Simulation summary

Crystal	Space group	System	Method	Logarithmic mean energy of the phonons that couple in r2SCAN, with any correction for spin-orbit coupling [meV]	London penetration depth without defects in r2SCAN, with any correction for spin-orbit coupling [nm]	Coherence length without defects in r2SCAN, with any correction for spin-orbit coupling [nm]	Spread of the superconducting gap over the Fermi surface in r2SCAN, with any correction for spin-orbit coupling [%]	Product of λ and the phonons' mean square energy in r2SCAN, with any correction for spin-orbit coupling [meV²]
BeAl$_3$	Pm-3m	spin-orbit: if heavy	DFT (r2SCAN)	29.3	21	251	29	644